When InOs2Lu (space group Fm-3m) is calculated with r2SCAN, the cell volume V is 280.2 Å³ and the number of atoms in the cell is 16.